When the neutral Pt vacancy (11-fold site) in AgPt5Si (P4/mmm, tetragonal) (28-atom cell) is calculated with TM, the DOS near E_F (about ±0.4 eV) is 0.715 states/eV per atom.

When Fe3O4(100) [Fd-3m] deposited on BaTiO3(100) [P4mm] is calculated with r²SCAN+rVV10 (remark: this method failed a lab check: work of separation), the work of interfacial separation is 2.12 J/m².

When B6N2P2SbAs (P1) is calculated with HSE06 (remark: doubtful), the directionally averaged hole effective mass (harmonic mean) is 0.443 m₀.

We ran r²SCAN + SOC on Na3ThBr7 (Cm) and found that its spin splitting ΔE_VB is 0.00 meV, its valence-band spin-splitting coefficient α is 0.06 eV Å and its spin splitting of the conduction band is 8 meV.

We ran LDA on C6H4BClF3AsO2 (C2/c, monoclinic) (remark: doubtful) and found that its directionally averaged hole effective mass (harmonic mean) is 8.813 m₀.

When Mn3WV2 (P4/mmm, tetragonal) is calculated with r²SCAN, the principal component of the electric field gradient at the vanadium site is -0.07 ×10²¹ V/m², the V-site field-gradient asymmetry parameter is 0.00, the magnitude of the V quadrupole coupling constant is 0.090 MHz, the V NQR frequency ν_NQR (highest line) is 0.019 MHz, the principal component of the electric field gradient at the tungsten site is 5.05 ×10²¹ V/m² and the W-site field-gradient asymmetry parameter is 0.00.

We ran GGA-PBEsol on Mo2W2Si7Ge (I4mm, tetragonal) (at 1.5 GPa) and found that its DOS near E_F (about ±0.4 eV) is 0.137 states/eV per atom.

We ran r²SCAN+U on IrMnBaO6 (P312, trigonal) and found that its vibrational Helmholtz free energy at 50 K is 68 meV/atom, its vibrational Helmholtz free energy at 100 K is 66 meV/atom, its vibrational Helmholtz free energy at 200 K is 55 meV/atom, its vibrational Helmholtz free energy at 298 K is 38 meV/atom, its vibrational Helmholtz free energy at 600 K is -51 meV/atom and its vibrational Helmholtz free energy at 1000 K is -224 meV/atom.

We ran r²SCAN on CoLa (I4_1/amd, tetragonal) and found that its degree of spin polarisation of a current flowing in the best direction is 37 %, its largest altermagnetic splitting between spin-up and spin-down bands is 0.63 eV, its mean altermagnetic band splitting is 0.079 eV and its energy of the lowest non-altermagnetic order relative to the lowest altermagnetic order is 14.2 meV per magnetic atom.

When C9H13NO4 (Cc, monoclinic) is calculated with r²SCAN+rVV10, the effective electron mass in the b direction is 1.9 m₀ and the effective electron mass along a* is 47 m₀.

When a-Zn–Sn–O (22.4 at.% Zn, 18.4 at.% Sn and 59.2 at.% O) is calculated with r²SCAN+rVV10 (remark: a learned potential made the glass), the mean Born effective charge (BEC) on oxygen atoms is -2.07 e, the mean Born effective charge (BEC) on tin atoms is 3.99 e and the mean Born effective charge (BEC) on zinc atoms is 2.20 e.

When Sm2NiMnO6 (P21/c) (at 600 K) is calculated with r²SCAN+U, the κ_L is 3.5 W/(m·K), the phonon thermal conductivity of the isotopically pure crystal is 3.5 W/(m·K), the κ_L at 100 nm grain size is 2.6 W/(m·K), the lattice thermal diffusivity α_L is 1.0 mm²/s, the constant-volume volumetric heat capacity ρc_v is 3.45 MJ/(m³ K) and the heat-capacity-weighted anharmonic phonon linewidth as a percentage of frequency is 4.0.

We ran r²SCAN shifted to the HSE06 gap on AgRhS2 (R3m) and found that its n_∞ is 3.45, its electronic contribution to the dielectric constant is 11.9, its optical constant n at 589 nm is 4.72, its long-wavelength birefringence is 0.042, its Δn at 589 nm is 0.064 and its direct-transition absorption onset at α = 1 × 10⁴ cm⁻¹ is 1.81 eV.

We ran r²SCAN on Ca6CBi2 (P-3m1, trigonal) and found that its formation energy is -0.58 eV per atom.

We ran r²SCAN on BaLaSn (I4/mmm) and found that its formation energy is -0.72 eV per atom.

When AuS3Br (P1, triclinic) is calculated with r²SCAN+rVV10, the d_NN(S–S) is 2.00 angstrom, the Au–S nearest-neighbor distance is 2.26 angstrom and the Au–Br nearest-neighbor distance is 2.42 angstrom.

When AuCuRb2Cl2Br4 (I4/mmm, tetragonal) is calculated with evGW0@PBEsol, the computed E_g is 1.21 eV.

When Ti2CBi (R-3m, rhombohedral) is calculated with r²SCAN+rVV10 (remark: the magnetic order is undecided), the largest atom-resolved magnetic moment is 0.10 Bohr magnetons, the magnetization is 0.05 T, the modulus of the electron spin polarization P(E_F) is 15 % and the energetic preference for ferromagnetism over the lowest-lying alternative ordering is 1 meV per magnetic atom.

When a-AsTe (atomic ratio As:Te = 16:84) is calculated with r²SCAN+D3 (remark: a learned potential made the glass), the formation energy per atom is 0.115 eV per atom.

When scheelite-type WPbO4 is calculated with r²SCAN, the electronic contribution to the dielectric constant is 4.57, the frequency of the softest optical mode at the Brillouin-zone center is 59 cm^-1, the max. Gamma-point phonon frequency (incl. LO/TO splitting) is 914 cm^-1 and the mean polar phonon frequency is 75 cm^-1. Measurements on it find an electronic permittivity of 4.3 (single crystal, in the basal plane, 293 K, infrared reflectivity oscillator fit).

We ran r²SCAN on Cu2YNaSb2 (P-3m1, trigonal) and found that its intensity reflection coefficient at 450 nm is 37 %, its intensity reflection coefficient at 550 nm is 41 %, its intensity reflection coefficient at 633 nm is 47 % and its intensity reflection coefficient at 650 nm is 48 %.

When ScCu3O6 (Cmmm, orthorhombic) (at 300 K) is calculated with r²SCAN, the median MFP of heat-carrying phonons is 110 nm, the median heat-carrier speed is 3.6 km s⁻¹ and the median phonon scattering time for heat-carrying modes is 24 ps.

We ran r²SCAN on Cd8S5Se2Te (P3m1, trigonal) and found that its computed lowest direct bandgap is 0.158 eV.

When a-SiN:H (41.5 at.% Si, 53.5 at.% N and 5 at.% H, density 2.8 g/cm³) is calculated with r²SCAN+rVV10 (remark: a learned potential made the glass; this method failed its lab check; its conductivities tend to be low), the thermal conductivity at 300 K from Allen-Feldman theory is 1.37 W/(m·K) and the thermal diffusivity D at T = 300 K is 0.683 mm²/s.